Simulation summary

compound & space group & case & functional & remark & result \\
\hline
Ta$_{3}$S$_{5}$ & P1 & - & r²SCAN & - & shear elastic modulus 68.9 GPa; elastic modulus (E) 168 GPa; transverse contraction ratio 0.22; D$_{calc}$ 8.05 g/cm^3; hydrostatic bulk modulus 94.6 GPa; elastic anisotropy index Aᵁ 0.31 \\
ZrRh2Au & P4/mmm & on the lattice of ZrRh2Cu & HSE12s & - & softest optical mode frequency at q = 0 (negative if unstable) 139.4 cm-1 \\
SrCuSeF & P4/nmm & +2% uniaxial strain along [110] & PBEsol & - & softest optical mode frequency at q = 0 (negative if unstable) 39.66 cm-1 \\
GaPAs (As content 36.4%) & F$\bar{4}$3m & randomly mixed alloy & r²SCAN & - & ΔH$_{f}$ -0.49 eV atom⁻¹ \\
MgCa$_{2}$S$_{3}$ & P$\bar{3}$m1 & - & vdW-DF-C09 & - & directionally averaged hole effective mass (harmonic mean) 0.500 m_e \\
C$_{14}$H$_{12}$N$_{2}$O$_{4}$Pb & P$\bar{1}$ & - & r2SCAN+rVV10 & - & VB1–VB2 splitting 0.01 eV \\
Sb3Al2P4As & R3m & - & r²SCAN & - & average volume per atom 28.6 Å³ per atom \\
Ni$_{5}$Pt$_{3}$ & Cmmm & Pd atom occupying a Pt lattice site (Pd$_{Pt}$) (next to 8 Ni and 4 Pt), 1 in every 12 substituted & r²SCAN & - & substitutional energy 0.26 eV \\
layered perovskite TiLaKO$_{4}$ & - & T/K = 300 & r²SCAN & - & frequency below which phonons contribute 50% of κ$_{L}$ in 100 nm grains 109 cm-1; frequency below which phonons contribute 90% of κ$_{L}$ in 100 nm grains 394 cm-1 \\
SnHgCu$_{2}$SeS$_{3}$ & Cm & - & r²SCAN & - & shear elastic modulus 23.7 GPa; elastic modulus (E) 63.6 GPa; transverse contraction ratio 0.34; D$_{calc}$ 5.83 g/cm^3; hydrostatic bulk modulus 68.0 GPa; elastic anisotropy index Aᵁ 0.89 \\
In$_{5}$ZnZr$_{2}$ & Pbam & - & r²SCAN & - & theoretical band gap 0.00 eV \\
gamma′-Ni3Al & Pm-3m & - & r2SCAN with spin–orbit coupling & - & orbital moment per Ni atom (M ∥ a) 0.019 μ_B \\
Sn$_{3}$Cs$_{2}$Sb$_{2}$S$_{10}$ & P2$_{1}$/c & - & r2SCAN+rVV10 & - & ΔH$_{f}$ -0.71 eV atom⁻¹ \\
SrSi$_{7}$P$_{10}$ & P1 & P interstitial (P$_{i}$) & r2SCAN with HSE06 band edges & further charges may be stable & (3+/+) CTL above the VBM 0.73 eV; (3+/+) CTL below the CBM 0.63 eV; (+/0) CTL above the VBM 1.34 eV; (+/0) CTL below the CBM 0.02 eV \\
GaSrAsO & Cmcm & (0 1 0)-oriented surface & band alignment in G0W0 (on r2SCAN's bands) & the crystal distorts in a learned potential & ionisation energy of the most stable surface (G₀W₀) 5.60 eV; surface EA (G0W0) 4.08 eV \\
ScGaAl2N4 & Cm & -3% uniaxial strain along [001] & PBEsol & - & E$_{strained}$ − E$_{unstrained}$ 6.878 meV per atom; σ$_{uniaxial}$ (tensile > 0) -6.077 GPa \\